When orthorhombic Mn3Co5 (Cmmm) is calculated with DFT-r2SCAN, the volume of the conventional unit cell (Z = 2) is 185.6 Å³.

We ran DFT-r2SCAN on tetragonal MnCo2Ga5 (P42/mmc) and found that its volume of the conventional unit cell (Z = 2) is 245.1 Å³.

When rhombohedral KInBa2Br6 (R3) is calculated with DFT-PBEsol, the volume of the conventional unit cell (hexagonal axes) is 1227 Å³ and the number of atoms in the cell is 30.

We ran PBE+D3(BJ) on monoclinic VPt3Se8 (P2/m) and found that its volume of the conventional unit cell is 240.1 Å³, its number of formula units Z is 1 and its volume per atom is 20.00 Å³.

We ran DFT-r2SCAN on β-NaN3 and found that its volume of the conventional unit cell (hexagonal axes, Z = 3) is 172.2 Å³.

We ran SCAN on cubic B4P3N (P-43m) and found that its volume of the conventional unit cell is 80.59 Å³, its number of formula units Z is 1 and its volume per atom is 10.07 Å³.

We ran DFT-r2SCAN on CdHg2Se2Te (Cmc21) and found that its volume of the conventional unit cell is 751.1 Å³, its number of formula units Z is 4 and its volume per atom is 31.29 Å³.

We ran PBE+D3(BJ) on hexagonal Sn3Sb4 (P63/m) and found that its volume of the conventional unit cell is 387.4 Å³, its number of atoms in the cell is 14 and its volume per atom is 27.67 Å³.

When orthorhombic Tl2Au2Se3S (Amm2) is calculated with HISS, the volume of the conventional unit cell is 436.2 Å³ and the number of formula units Z is 2.

When orthorhombic Al4TeSeP2 (Fmm2) is calculated with DFT-PBE, the volume of the conventional unit cell (32 atoms) is 721.3 Å³.

We ran optB86b-vdW on monoclinic MgAgGaSe3 (Cm) and found that its volume of the conventional unit cell is 306.7 Å³, its number of formula units Z is 2 and its volume per atom is 25.56 Å³.

We ran r2SCAN+rVV10 on CuC3N3H4Br (P-1) and found that its volume of the conventional unit cell (24 atoms) is 281.5 Å³ and its volume per atom is 11.73 Å³.

When tetragonal Cu2CoBr4 (I-42m) is calculated with DFT-r2SCAN, the volume of the conventional unit cell is 351.1 Å³, the number of formula units Z is 2 and the volume per atom is 25.08 Å³.

When orthorhombic Pt7Ni5 (Pmm2) is calculated with MEAM (force field), the volume of the conventional unit cell (12 atoms) is 161.4 Å³.

We ran DFT-r2SCAN on orthorhombic Sn2(PO4)Cl (Ama2) and found that its volume of the conventional unit cell (32 atoms) is 571.5 Å³ and its volume per atom is 17.86 Å³.

When tetragonal Ti2HfZn (I4/mmm) is calculated with DFT (LDA), the volume of the conventional unit cell (8 atoms) is 129.7 Å³ and the volume per atom is 16.22 Å³.

We ran DFT-PBEsol on orthorhombic La4Pt4SbAs3 (Imm2) and found that its volume of the conventional unit cell (24 atoms) is 541.4 Å³.

When hexagonal ScPtZn (P63/mmc) is calculated with DFT-r2SCAN, the volume of the conventional unit cell (6 atoms) is 100.8 Å³.

When BaCaCdPAs (Cmc21) is calculated with PET-MAD-S 1.6+D3(BJ) (machine-learned potential), the volume of the conventional unit cell (Z = 4) is 537.4 Å³.

We ran EAM (force field) on tetragonal Co5Ni3 (I-4m2) and found that its volume of the conventional unit cell is 177.0 Å³ and its number of formula units Z is 2.

We ran DFT-r2SCAN on TaO2Te (P21/m) and found that its volume of the conventional unit cell is 317.6 Å³ and its number of formula units Z is 4.

We ran HSE06+D3(BJ) on orthorhombic HfZrSe10 (Amm2) and found that its volume of the conventional unit cell is 587.9 Å³ and its number of formula units Z is 2.

We ran DFT-r2SCAN on cubic Mg3P2 (Pn-3m) and found that its volume of the conventional unit cell (10 atoms) is 215.1 Å³ and its volume per atom is 21.51 Å³.

When RuNiSi4 (R-3m) is calculated with PET-OMat-S (machine-learned potential), the volume of the conventional unit cell (hexagonal axes, Z = 3) is 258.1 Å³.

When Ti2Pd2GaSb (Fdd2) is calculated with DFT-r2SCAN, the volume of the conventional unit cell (Z = 8) is 891.8 Å³ and the volume per atom is 18.58 Å³.

When L12 Cu3Al (Pm-3m) is calculated with DFT-PBEsol, the volume of the conventional unit cell (4 atoms) is 48.04 Å³.

We ran PET-OMAD-S (machine-learned potential) on SrPd2As2 (I4/mmm) and found that its volume of the conventional unit cell is 194.7 Å³ and its number of atoms in the cell is 10.

When rhombohedral Ir3Zn2 (R-3m) is calculated with DFT-r2SCAN, the volume of the conventional unit cell (hexagonal axes) is 208.7 Å³, the number of atoms in the cell is 15 and the volume per atom is 13.91 Å³.

When orthorhombic Au4PbSiSb4 (Amm2) is calculated with DFT-PBE, the volume of the conventional unit cell is 536.9 Å³ and the number of atoms in the cell is 20.

When tetragonal BaMg2Ag2 (I4/mmm) is calculated with DFT-PBEsol, the volume of the conventional unit cell (10 atoms) is 255.9 Å³.

We ran DFT-r2SCAN on GaSiCN (I212121) and found that its volume of the conventional unit cell (Z = 4) is 171.7 Å³.

When cubic Rb2NaDyCl6 (Fm-3m) is calculated with r2SCAN+rVV10, the volume of the conventional unit cell is 1168 Å³ and the number of formula units Z is 4.